| Compound | Symmetry | Theory | Result |
|---|---|---|---|
| monoclinic Sr3ZrSi2O9 | P21/c | r2SCAN meta-GGA | elastic constant (C46) -0.3 GPa |
| orthorhombic YIrGa2 | Cmcm | r2SCAN meta-GGA | interband ε2 (0.5 eV) 32; interband ε2 (0.75 eV) 28; interband ε2 (1 eV) 25; interband ε2 (1.25 eV) 24; interband ε2 (1.5 eV) 19; interband ε2 (2 eV) 20 |